Calculated properties

* Rb$_{2}$Pu$_{2}$Br$_{7}$ [Cmmm]: r2SCAN+U local magnetic moment on Pu 5.26 μB
* BeO(10$\bar{1}$0) (P6$_{3}$mc) on MgO(100) (Fm$\bar{3}$m): r2SCAN+rVV10 with HSE06 band edges valence band discontinuity ΔE$_{v}$ (positive if higher in BeO) -1.16 eV, conduction band discontinuity ΔE$_{c}$ (positive if higher in BeO) 1.74 eV
* Si–N–O glass (40 at.% Si, 40 at.% N and 20 at.% O), $\mathrm{H_{i}}$ center, avg. over sites: HSE06 (remark: this method missed its lab check in oxides; a learned potential made the glass; only 5 of 12 sites gave a value) E$_{vert}$(0→+1) referenced to the valence band maximum 0.95 eV, vertical charge transition level below the CBM, charge 0 to +1 3.84 eV, E$_{vert}$(0→-1) referenced to the valence band maximum 4.39 eV, vertical charge transition level below the CBM, charge 0 to -1 0.37 eV
* ScCu4P2 [R-3m]: r2SCAN Cu–P nearest-neighbor distance 2.31 Å, Sc–P nearest-neighbor distance 2.76 Å
* BiTeO$_{4}$ [Cc], hole transport: r2SCAN with spin–orbit coupling peak relaxation-time-normalized power factor at 300 K 15 ×10¹⁰ W/(m K² s), peak relaxation-time-normalized power factor at 600 K 19 ×10¹⁰ W/(m K² s), peak relaxation-time-normalized power factor at 900 K 20 ×10¹⁰ W/(m K² s)
* Na$_{2}$LiBr$_{3}$ [C2/m]: r2SCAN+rVV10 volume 24 Å³/atom
* Ca$_{2}$LaMg [I4/mmm]: r2SCAN elastic constant C$_{11}$ 47.8 GPa, elastic constant C$_{12}$ 7.3 GPa, elastic constant C$_{13}$ 18.9 GPa, elastic constant C$_{33}$ 31.0 GPa, elastic constant C$_{44}$ 23.7 GPa, elastic constant C$_{66}$ 14.2 GPa
* VFe2AlB4 [Pmmm]: r2SCAN mean Bader atomic volume of vanadium 7.6 Å3, mean Bader atomic volume of iron 11.6 Å3, mean Bader atomic volume of aluminum 6.1 Å3, mean Bader atomic volume of boron 7.9 Å3